According to r²SCAN, the 99Ru Mössbauer spectrum of HfTa2Ru3 (Cmmm) has an average isomer shift relative to Ru metal of -0.04 mm/s. At the r²SCAN level, the 99Ru Mössbauer spectrum of Y2Co3Ru3B4 (P2/m) shows an average isomer shift relative to Ru metal of -0.13 mm/s.